First-principles data

Compound	Space group	Method	Result
Na3Cr3VO8	#5	r²SCAN+U	V–O nearest-neighbor distance 1.93 Å; Cr–O nearest-neighbor distance 2.00 Å; Na–O nearest-neighbor distance 2.35 Å
La4Mg3	#139	DFT-r2SCAN	dNN(Mg–Mg) 3.10 Å; La–Mg nearest-neighbor distance 3.50 Å